DFT results

Q: What does r2SCAN meta-GGA give for CsPbBr3 (Cmcm)?
A: The volume of the unit cell (20 atoms) is 777.0 Å³.

Task: estimate the MACE-MPA-0 (machine-learned potential) result for AgZr₂Sc₂ (I4/mmm).
Answer: volume of the conventional unit cell 222.4 Å³ and number of atoms in the cell 10

Q: What does r²SCAN+rVV10 give for ZnTiN2 (Pm)?
A: The unit-cell volume is 286.8 Å³ and the number of formula units Z is 6.

Q: What does vdW-DF3-opt1 give for Ga4SiGeSe2 (I-4)?
A: The unit-cell volume is 373.2 Å³ and the number of formula units Z is 2.

Task: estimate the PET-OMat-S (machine-learned potential) result for GaIn₃LuN₅ (R3m).
Answer: volume of the conventional unit cell (hexagonal axes) 462.1 Å³ and number of formula units Z 3

Q: What does r2SCAN meta-GGA give for Ga₅P₄As (I-4m2)?
A: The conventional cell volume is 414.2 Å³, the number of formula units Z is 2 and the volume per atom is 20.71 Å³.

Task: estimate the r²SCAN+rVV10 result for Sm2Cu2Cd (P4/mbm).
Answer: conventional cell volume 215.0 Å³ and number of formula units Z 2

Task: estimate the HSEsol result for Cd₁₆Hg₈Mg₈OSe₃₁ (Cm).
Answer: unit-cell volume (Z = 2) 3464 Å³

Task: estimate the DFT (PBEsol) result for Ta2Fe3Ni4 (C2/m).
Answer: volume of the conventional unit cell 215.3 Å³, number of atoms in the cell 18 and volume per atom 11.96 Å³

Q: What does PET-OMAD-S (machine-learned potential) give for In3Ga2As4Sb (R3m)?
A: The unit-cell volume (hexagonal axes) is 816.1 Å³ and the number of formula units Z is 3.

Q: What does r²SCAN+rVV10 give for NiZrSb (P6₃mc)?
A: The unit-cell volume is 108.8 Å³ and the number of formula units Z is 2.

Task: estimate the PET-MAD-S 1.6 (machine-learned potential) result for La₃Si₂F (P-4m2).
Answer: unit cell volume (6 atoms) 167.3 Å³ and volume per atom 27.88 Å³

Q: What does r2SCAN meta-GGA give for beta-Mn₂GeO₄?
A: The unit cell volume is 634.5 Å³ and the number of formula units Z is 8.

Task: estimate the SevenNet-l3i5 (machine-learned potential) result for LaPO₄ (I4₁/a).
Answer: unit cell volume (24 atoms) 301.9 Å³

Task: estimate the PET-OMat-S (machine-learned potential) result for AuNb (P4/mmm).
Answer: volume of the unit cell 35.50 Å³, number of formula units Z 1 and volume per atom 17.75 Å³

Q: What does DFT (PBEsol) give for YLaCO (R3m)?
A: The unit cell volume (hexagonal axes) is 200.3 Å³ and the number of atoms in the cell is 12.